Simulation summary

PbGd2O2 (space group I4/mmm) | DFT-r2SCAN | magnetic moment: 0.00 Bohr magnetons per atom
InCuGeSe$_4$ (space group I$\bar{4}$, tetragonal) | r2SCAN+rVV10 | formation energy: -0.45 eV/atom
K4MnCl6 (space group Im-3m), neutral Cl vacancy, 44-atom cell | DFT-HSE06 | theoretical widest gap in the density of states around E$_F$: 3.139 eV | theoretical HOMO-LUMO energy gap ΔE$_{HL}$: 0.971 eV | total spin moment m$_s$ of the cell: 19 Bohr magnetons | largest local magnetic moment (spin contribution): 4.619 Bohr magnetons
BaAu2SnGe (space group P4/nmm) | DFT-r2SCAN | ρ × λ (worst axis): 50.7 ×10⁻¹⁶ Ω m²
ZrHfON$_2$ (space group I4mm, tetragonal) | DFT-r2SCAN | bulk modulus B$_0$: 162 GPa
platinum monoboride (PtB) (space group R$\bar{3}$m, rhombohedral), Cu-for-Pt substitution, sublattice concentration 1/14 | r2SCAN+rVV10 | D(E) averaged from about 0.4 eV below to about 0.4 eV above E$_F$: 0.169 states/eV per atom
WSeS/PdS$_2$ vdW heterojunction | r2SCAN+rVV10 with HSE06 band edges (remark: this method failed a lab check: barrier for holes) | valence band discontinuity ΔE$_v$ (positive if higher in PdS$_2$): -0.309 eV
K2LiGaF6 (space group Fm-3m), Li vacancy | r2SCAN with HSE06 band edges (remark: further charges may be stable) | trap level E$_t$ − E$_v$ (0/-): 2.44 eV | trap depth E$_c$ − E$_t$ (0/-): 6.59 eV
Ir$_2$Rh (space group P6$_3$/mmc, hexagonal), dilute solid solution of copper | DFT-r2SCAN | enthalpy of dissolution per Cu atom: 0.27 eV | ΔH$_{sol}$(Cu) at saturation: 0.27 eV | volume change per Cu solute atom: -1.4 Å^3 | change in heat of solution ΔH$_{sol}$ on going from the elemental reference to saturation: 0.00 eV
Mg2Cu2Al (space group Immm) | DFT-r2SCAN | real part of the dielectric function at 633 nm: -7.8 | imaginary part of the dielectric function at 633 nm: 13
CuPd(110)/SrHfO$_3$(001) (orthorhombic perovskite type) stack | r2SCAN+rVV10 with HSE06 band edges | φ$_{Bn}$: 2.53 eV
AlPd$_2$Y (space group P6$_3$/mmc, hexagonal) | DFT-r2SCAN | plasma frequency along the a axis: 5.6 eV | Drude plasma energy ħω_p in the c direction: 4.3 eV
NpCu$_2$Cl$_6$ (space group P2$_1$/c, monoclinic) | r2SCAN+U+rVV10 | theoretical band-gap energy: 1.39 eV
CsAcW2O7 (space group P4/mmm) | r2SCAN+U | energy above the hull (EAH): 28 meV atom⁻¹ | mass density: 8.07 g/cc
Zn$_3$Ir (space group I4/mmm, tetragonal) | DFT-r2SCAN | occupation n_5d per Ir atom: 8.6 | band center ε_5d − E$_F$ of occupied Ir states: -2.51 eV | occupation n_3d per Zn atom: 10 | band center ε_3d − E$_F$ of occupied Zn states: -7.42 eV
ε-gallium monoselenide, P-for-Se substitution, Wyckoff 2i, x = 2/3, y = 1/3, z = 0.15, growth conditions giving the defect its lowest formation energy | r2SCAN+rVV10 with HSE06 band edges | E$_f$(q = 0, E$_F$ = E$_{VBM}$): 1.44 eV | E$_f$(q = -1, E$_F$ = E$_{VBM}$): 1.50 eV
SrAu2Zn2 (space group Fmmm) | DFT-HSE06 | D(E) averaged from about 0.4 eV below to about 0.4 eV above E$_F$: 0.365 states/eV per atom
I$\bar{4}$2d AgGaS$_2$(110)/F$\bar{4}$3m GaP(110) interface | r2SCAN+rVV10 | work of separation W$_{sep}$: 0.83 J m-2 | closest atomic contact across the interface: 2.14 angstrom | interface dipole: 0.37 eV
AlGaSb$_2$ (space group I$\bar{4}$2d, tetragonal) | r2SCAN and r2SCAN+rVV10 (remark: signs depend on the cell's orientation) | r$_{63}$: -3.01 pm/V | r$_{41}$: -2.99 pm/V
SnY$_2$CaO$_6$ (space group R3, rhombohedral) | DFT-r2SCAN | ratio of bulk to shear moduli (K/G): 2.18 | compressional wave velocity: 6.55 km/s | transverse acoustic velocity: 3.50 km/s | v$_m$: 3.91 km/s | characteristic Debye temperature Θ: 484 K | minimum lattice thermal conductivity: 1.3 W/mK
GaMn$_6$V$_5$ (space group Immm, orthorhombic) | DFT-r2SCAN | magnetic moment: 0.37 Bohr magnetons per atom
Zn$_2$Rb$_2$O$_3$ (space group C2/m, monoclinic) | DFT-r2SCAN | magnetic moment: 0.00 Bohr magnetons per atom
PtRuZr$_2$Sb$_2$ (space group I$\bar{4}$2d, tetragonal), hole carriers | HSE06 with spin–orbit coupling | absolute Seebeck coefficient S(T = 600 K) at doping level N = 1e+18 cm⁻³: 659 uV/K | absolute Seebeck coefficient S(T = 600 K) at doping level N = 1e+19 cm⁻³: 462 uV/K | absolute Seebeck coefficient S(T = 600 K) at doping level N = 1e+20 cm⁻³: 279 uV/K | absolute Seebeck coefficient S(T = 600 K) at doping level N = 1e+21 cm⁻³: 148 uV/K
RbNdTe4 (space group P4/nbm, No. 125) | r2SCAN+rVV10 | electron effective mass in the ab plane: 0.37 mₑ | effective electron mass in the c direction: 4.9 mₑ